First-principles data

orthorhombic SnMnBaSb [Cmcm, No. 63] | GGA-PBEsol | lowest zone-center optical phonon frequency (negative if imaginary) 43.63 1/cm